- V2Ru3Si2 in R3m: r2SCAN meta-GGA interband transition threshold 0.64 eV, absorptance averaged over the solar spectrum in the opaque limit 43 %, luminous transmittance T_lum for a 10 nm thin film 10 %, hyperbolic window width 0.00 eV, average imaginary part of the interband relative permittivity (800–2500 nm) 11
- WMo2Te4S2 in P3m1: r2SCAN+rVV10 interband transition threshold 1.25 eV, absorptance averaged over the solar spectrum in the opaque limit 59 %, luminous transmittance T_lum for a 10 nm thin film 35 %, hyperbolic window width 0.00 eV, average imaginary part of the interband relative permittivity (800–2500 nm) 1.6